| Crystal | Symmetry | Theory | Remark | Result |
|---|---|---|---|---|
| Hg$_2$Zn$_2$SSe$_3$ | No. 160 | DFT (PBEsol) | - | cell volume V (hexagonal axes) 593.4 Å³; number of formula units Z 3 |
| IrFe$_2$ | No. 12 | DFT (PBEsol) | - | cell volume V 145.6 Å³; number of formula units Z 4 |
| ordered SnTe$_{0.5}$SSe$_{0.5}$ | No. 8 | DFT-LDA | - | cell volume V 296.7 Å³; number of atoms in the cell 12 |
| InB$_3$N$_4$ | No. 115 | PET-OMat-S (machine-learned potential) | - | cell volume V 62.93 Å³; number of atoms in the cell 8 |
| LiF | I4/mmm | r²SCAN+rVV10 | doubtful: two programs disagree under rVV10 | cell volume V 80.45 Å³; number of atoms in the cell 8 |
| Ni$_7$MgGe$_{12}$O$_{32}$ | No. 8 | r²SCAN+U | - | cell volume V (Z = 2) 1065 Å³ |
| Be2SnSiSb4 | I-4 | HSE06 hybrid DFT | - | cell volume V 417.3 Å³; number of atoms in the cell 16; volume per atom 26.08 Å³ |
| TlInBi2 | P4/mmm | DFT (PBEsol) | - | cell volume V (4 atoms) 116.9 Å³; volume per atom 29.23 Å³ |
| GaBa$_2$Si$_3$ | No. 25 | HISS+SOC | - | cell volume V 152.4 Å³; number of formula units Z 1 |
| HgPb$_2$Cl$_6$ | No. 174 | r²SCAN+rVV10 | - | cell volume V (Z = 1) 220.8 Å³ |
| A-site-ordered perovskite ErCu3Fe4O12 | - | r²SCAN+U | - | cell volume V (40 atoms) 398.0 Å³ |
| InRh$_2$Mg | No. 166 | r2SCAN meta-GGA | - | cell volume V (hexagonal axes, Z = 3) 186.9 Å³ |
| Sn$_3$Si$_5$ | No. 215 | r2SCAN meta-GGA | - | cell volume V 201.7 Å³; number of formula units Z 1 |
| ZrSnS4 | Imma | r2SCAN meta-GGA | - | cell volume V 574.6 Å³; number of atoms in the cell 24 |
| ZnTe | No. 129 | optB88-vdW | - | cell volume V (Z = 2) 116.7 Å³; volume per atom 29.16 Å³ |
| CdHg$_2$ | No. 191 | r2SCAN meta-GGA | - | cell volume V 76.77 Å³; number of atoms in the cell 3; volume per atom 25.59 Å³ |